Calculated properties

## orthorhombic MnNi5Pt2 (Pbam, no. 55)
r2SCAN meta-GGA results
electron occupation of the 3d subshell per manganese atom: 5.6
barycentre of the filled part of the Mn 3d band referenced to the Fermi energy: -2.67 eV
electron occupation of the 3d subshell per nickel atom: 8.8
barycentre of the filled part of the Ni 3d band referenced to the Fermi energy: -2.06 eV
electron occupation of the 5d subshell per platinum atom: 9.1
barycentre of the filled part of the Pt 5d band referenced to the Fermi energy: -3.82 eV